DFT results

- Sc13Mg3 [Amm2, no. 38]: r²SCAN saturation magnetic polarisation Js 0.22 T, spin polarization at the Fermi level -13 %
- orthorhombic perovskite PrRhO3: r²SCAN (remark: 4f levels left out) calculated bandgap energy 0.85 eV
- Ag2RhF8 [C2/m, no. 12]: PBEsol+U vibrational frequency with the highest IR intensity 571 1/cm, integrated intensity of the strongest infrared absorption band 910 km/mol, summed IR intensity ΣI_IR 3010 km/mol, highest polar longitudinal optical phonon frequency 635 1/cm
- SmMn2Si2 [I4/mmm, no. 139], (103) facet, Mn-terminated, with Si beneath: r²SCAN (remark: 4f moments left out) local moment on the manganese atoms nearest the surface 3.83 μB